| compound | symmetry | system | functional | remark | highest phonon wavenumber at q = 0 (without LO–TO splitting) [cm-1] |
|---|---|---|---|---|---|
| LaScO2S | P4mm | - | r²SCAN | without LO-TO splitting | 490 |
| AuNiSr₂P₂ | P-6m2 | - | PET-OMat-S (machine-learned potential) | without LO-TO splitting | 291 |
| Lu2Cu(SO4)2(TeO3)2 | P-1 | - | r²SCAN | without LO-TO splitting | 1178 |
| SnGaAgSe₄ | I-4 | - | r2SCAN+rVV10 | without LO-TO splitting | 251 |
| BiZn₄CsAs₂ | P4/mmm | at 0.5 GPa | r²SCAN | without LO-TO splitting | 217 |
| Nb₁₅Ti | Pm-3m | - | HSE06 | without LO-TO splitting | 215 |
| Al₃InN₃P | Amm2 | - | HSE06 | without LO-TO splitting | 584 |
| Na₂Ca₂SeTeF₂ | P4mm | - | HSE06 | without LO-TO splitting | 322 |
| NbCo₂Si₂ | I4/mmm | - | HSE06 | without LO-TO splitting | 561 |
| Pd₂GdSi₂ | I4/mmm | - | r²SCAN | without LO-TO splitting | 427 |
| In₂Cu₃Ge | Amm2 | - | PET-OMAD-S (machine-learned potential) | without LO-TO splitting | 180 |
| Al₂Ir₃Zr₂ | R-3m | on the lattice of Zr2Ir3In2 | r²SCAN | without LO-TO splitting | 254 |
| Mg₂PO₄Cl | Pna2₁ | - | r²SCAN | without LO-TO splitting | 1121 |
| MnCaP₄O₁₂ | C2/c | - | r2SCAN+U | without LO-TO splitting | 1320 |
| ErBa₂Cl₇ | P2₁/c | - | r2SCAN+rVV10 | without LO-TO splitting | 267 |
| Zn₂PtRhTi₂ | P-6m2 | - | HSE06 | without LO-TO splitting | 278 |
| Ti₄K₂O₉ | C2/m | - | HSE06 | without LO-TO splitting | 951 |
| Hg2ZnSeTe2 | Imm2 | - | r²SCAN | without LO-TO splitting | 177 |
| CaCu₂SiSe₄ | I-42m | - | LC-ωPBE | without LO-TO splitting | 460 |
| Au2InGaSeTe3 | P1 | at 6 GPa | r²SCAN | without LO-TO splitting | 257 |
| Ta₂Se₃ | P2₁/m | +1.2% biaxial strain in the (100) plane | r²SCAN | without LO-TO splitting | 277 |
| V₃Sc₂O₈ | P-1 | - | PBEsol+U | without LO-TO splitting | 698 |
| Sn₂Ag | Fm-3m | +1.6% biaxial strain in the (111) plane, other dimensions held | r²SCAN | without LO-TO splitting | 108 |
| ScNaAs₂O₇ | C2 | - | r²SCAN | without LO-TO splitting | 919 |